Formula  Space group  Case  Functional  Result
Sc3Zn4Si4  Immm  -2.4% uniaxial strain along [010]  PBEsol  density of states within about 0.4 eV of the Fermi level 0.434 states/eV per atom; energy relative to the unstrained cell 4.199 meV/atom; uniaxial stress, positive in tension -3.295 GPa
ScRu2Si2  I4/mmm  -  r2SCAN+rVV10  density of states within about 0.4 eV of the Fermi level 0.463 states/eV per atom
RuRh2Al3  P4/mmm  neutral point defect Rh_Ru, 24-atom cell  r2SCAN  density of states within about 0.4 eV of the Fermi level 0.215 states/eV per atom
Zr5GeSb3  P63/mcm  Si substituting for Sb, 1 in 12  HSE06  density of states within about 0.4 eV of the Fermi level 0.373 states/eV per atom